First-principles data

formula & space group & system & method & remark & result \\
\hline
Fe1 P1 Zr1 & P4/nmm, no. 129 & - & r2SCAN & - & volume-normalised absorption cross-section of a small spherical particle in water over 400–700 nm 15 μm²/μm³; volume-normalised absorption cross-section of a small spherical particle in water over 700–1350 nm 4.2 μm²/μm³ \\
F4 Mo1 & P1, no. 1 & - & r2SCAN+U+rVV10 and HSE06 & signs depend on the cell's orientation & piezoelectric tensor component e31 0.03 C/m2; piezoelectric tensor component e32 0.05 C/m2; piezoelectric tensor component e33 -0.17 C/m2; piezoelectric tensor component e34 0.01 C/m2; piezoelectric tensor component e35 -0.02 C/m2; piezoelectric tensor component e36 0.00 C/m2 \\
Cd1 Cu2 Gd2 & P4/mbm, no. 127 & - & r2SCAN & - & worst-axis resistivity scaling figure of merit ρ0 × λ 19.6 ×10⁻¹⁶ Ω m²; spin polarisation of the current -17 % \\
Ba4 Ca1 H10 & R-3m, no. 166 & - & r2SCAN & - & EFG tensor eigenvalue Vzz for Ca -1.95 ×10²¹ V/m²; EFG asymmetry parameter η at the Ca site 0.00; magnitude of e²qQ/h at the Ca site 1.92 MHz; position of the highest-frequency peak in the calcium NQR spectrum 0.412 MHz \\
Hf1 Mn1 O6 Y2 & P21/c, no. 14 & - & r2SCAN+U & - & highest spin moment in any atom-centred sphere 4.19 Bohr magnetons; energy by which the best altermagnetic configuration is favored over the best non-altermagnetic one -1.4 meV per magnetic atom \\
Ba2Au3SnSb4 & P-4m2 & - & r2SCAN+rVV10 & - & CIELAB lightness L* 78; colour parameter a* 1; b* (CIELAB color) 1; metric chroma C*ab 2 \\
(0 1 0)-oriented Cs1 F1 O2 Se1 surface & Pnma, no. 62 & - & DD-RSH-CAM, as a correction to r2SCAN & about 0.7 eV less on a face of like energy & surface DD-RSH-CAM ionization potential 8.65 eV; surface electron affinity (EA) from the DD-RSH-CAM hybrid functional 2.32 eV \\
Cu2 Ge1 In1 & P21/m, no. 11 & - & r2SCAN & - & real part of the dielectric function at 633 nm -16; ε2 at 633 nm 24 \\
Ba4Nb2O9 & P63/m & holes & r2SCAN + SOC & The holes are so heavy that they may hop rather than move in bands, which the calculation assumes & max. power factor/τ (T = 300 K) 10 ×10¹⁰ W/(m K² s); max. power factor/τ (T = 600 K) 11 ×10¹⁰ W/(m K² s); max. power factor/τ (T = 900 K) 11 ×10¹⁰ W/(m K² s) \\
TiZr2S5Se & Cm & -1.5% biaxial strain in the (001) plane & r2SCAN+D3(BJ) & - & average volume per atom 21.6 Å³/atom \\
LaZnPTe & R-3m & - & rev-vdW-DF2 & - & theoretical energy gap 0.00 eV \\
TlSe-type TlInTe2 & - & pressure: 1.5 GPa & PBEsol & doubtful: the smearing may have much effect on the result & lowest zone-center optical phonon frequency (negative if imaginary) 21.38 1/cm \\